First-principles data

Q: What does an optimally tuned hybrid (PBE-based) give for Ba2ZnSi2O7 in C2/c, no. 15?
A: The tuned share of exact exchange at short range is 32.6 % and the spread of the Wannier function that it's tuned on is 1.18 Å².

Q: What does an optimally tuned hybrid (PBE-based) give for ordered Mg0.5Zn0.5Se in P-4m2, no. 115?
A: The tuned share of exact exchange at short range is 39.2 % and the spread of the Wannier function that it's tuned on is 2.28 Å².

Q: What does an optimally tuned hybrid (PBE-based) give for AgCd2AlSe4 in I-42m, no. 121?
A: The tuned share of exact exchange at short range is 35.3 % and the spread of the Wannier function that it's tuned on is 2.70 Å².